DFT results

formula	space group	functional	result
ReK2Cl2F4	I4/mmm, tetragonal	r²SCAN	unit cell volume 410.0 Å³; number of atoms in the cell 18
intermetallic Fe2Pt5Al	Cmmm, orthorhombic	r²SCAN	unit cell volume (Z = 2) 230.6 Å³